Simulation summary

Q: What does r2SCAN give for Cr3PdN (P-4m2)?
A: The bulk modulus B is 148 GPa.

Q: What does r2SCAN give for FeCo6Pt12 (R-3)?
A: The Drude plasma frequency is 3.60 eV, the rms band velocity at the Fermi level is 2.95 ×10⁵ m/s, the ρ·λ is 14.3 ×10⁻¹⁶ Ω m², the minimum plasma energy ħω_p is 3.49 eV, the ωp,max is 3.80 eV and the ρ × λ (best axis) is 13.6 ×10⁻¹⁶ Ω m².

Q: What does r2SCAN and r2SCAN+rVV10 give for ordered Mg0.75Hg0.25Se (P-43m) (remark: signs depend on the cell's orientation)?
A: The electronic contribution to the Pockels coefficient r41 is -2.11 pm/V.

Q: What does r2SCAN give for La3RhPd2InSn2 (Amm2)?
A: The Sn 5s PDOS at EF (states/eV/Sn atom) is 0.024 and the Sn 5p PDOS at EF (states/eV/Sn atom) is 0.57.

Task: estimate the r2SCAN shifted to the HSE06 gap result for Sr2InTaO6 (I4/m).
Answer: refractive index for 589 nm light polarised normal to the c axis 2.00 and refractive index n in the crystallographic c direction at λ = 589 nm 2.01

Q: What does r2SCAN+U give for SnWF6 (C2/c)?
A: The electron effective mass along [10−1] is 2.4 m₀ and the electron mass parallel to the b-axis is 16 m₀.

Q: What does HSE06 give for ordered CdTe0.5Se0.5 (P-4m2)?
A: The computed VBM–CBM gap is 1.36 eV.

Q: What does r2SCAN+rVV10 give for RbNi4As3 (P4/mmm)?
A: The enthalpy of formation is -0.36 eV per atom.

Task: estimate the r2SCAN result for RbAuC2 (P4/mmm) (-4.5% [001] uniaxial strain).
Answer: softest optical mode frequency at q = 0 (negative if unstable) 33.86 cm^-1, ε∞ (isotropic average) 4.322 and n_avg (long-wavelength limit, mean over directions) 2.079

Task: estimate the r2SCAN result for Mg8RuAu2 (Immm).
Answer: N(EF) including spin-orbit coupling 0.35 per eV per atom

Q: What does r2SCAN give for SrCu4Si2 (I4/mcm)?
A: The reflectance dip wavelength is 550 nm and the dip reflectivity R_dip is 39 %.

Task: estimate the r2SCAN result for Zr5Ru4Cu (P4/mmm).
Answer: Drude plasma frequency 3.92 eV, rms band velocity at the Fermi level 5.06 ×10⁵ m/s, ρ·λ 17.8 ×10⁻¹⁶ Ω m², minimum plasma energy ħω_p 2.90 eV, ωp,max 4.34 eV and ρ × λ (best axis) 14.6 ×10⁻¹⁶ Ω m²

Q: What does r2SCAN give for Ba2Cu4BiSb3 (P-4m2)?
A: The average Ba Bader charge is 1.28 e, the average Cu Bader charge is -0.10 e, the average Bi Bader charge is -0.23 e and the average Sb Bader charge is -0.64 e.

Q: What does r2SCAN give for Rb3VO3S (P21/m)?
A: The electron DOS effective mass is 6.6 m₀, the effective conduction band density of states (300 K) is 4.3e+20 per cm³, the energy difference between the first and second conduction bands is 0.00 eV, the effective hole mass is 16 m₀, the m*_DOS,h is 13 m₀ and the NV (300 K) is 1.2e+21 per cm³.

Q: What does r2SCAN+U give for Rb3SrPu2O9 (Cm)?
A: The net magnetization is 0.07 Bohr magnetons per atom.

Q: What does r2SCAN give for La(H2PO2)3 (P-1)?
A: The bulk modulus B is 30 GPa.

Q: What does r2SCAN+rVV10 give for C3H6IN3S2 (C2/c)?
A: The effective electron mass at 4° to the c direction is 3.0 m₀, the electron mass parallel to the b-axis is 3.3 m₀ and the electron mass in a direction 4° away from the perpendicular to the b–c plane is 45 m₀.

Task: estimate the PBEsol+DMFT result for CrPt2Sn (Fm-3m) (remark: not the ground state).
Answer: long-time d-shell moment in the paramagnet (maximum over sites) 4.128 μB and max. d-shell μ_inst 4.244 μB

Task: estimate the r2SCAN result for BaAg2GeS4 (I-42m).
Answer: per-atom electron population of the occupied Ge(4p) states 2.2, per-atom electron population of the occupied S(3p) states 4.9 and occupied S 3p band center relative to the valence band maximum -3.41 eV

Q: What does HSE06 give for BiScO3 (C2/c)?
A: The computed VBM–CBM gap is 3.89 eV.

Task: estimate the HSE06 result for KH (Fm-3m).
Answer: computed direct band gap 4.50 eV and computed band gap in the presence of spin-orbit coupling 4.50 eV

Q: What does r2SCAN+rVV10 give for Li3USn2Te6 (C2/m)?
A: The nearest-neighbour Li–Te distance is 3.00 Å, the nearest-neighbour U–Te distance is 3.01 Å and the nearest-neighbour Sn–Te distance is 3.12 Å.

Q: What does r2SCAN give for Y4GeCBi (Cmcm)?
A: The ε″ (interband, 3 eV) is 12 and the ε″ (interband, 5 eV) is 9.1.

Task: estimate the r2SCAN result for BaMg2Pt2 (I4/mmm).
Answer: shear modulus 29.4 GPa, Young's modulus 77.3 GPa, Poisson's ratio σ 0.32, calculated density 8.41 g/cm^3, bulk modulus 69.4 GPa and AU 0.11